Computed values

At the r2SCAN level, trigonal Hf$_3$TiB$_2$C$_3$ (P3m1) shows a unit cell volume of 100.6 Å³ and a number of atoms in the cell of 9. At the OFR2 level, TiPt5P (P4/mmm) shows a unit cell volume of 105.6 Å³ and a number of atoms in the cell of 7.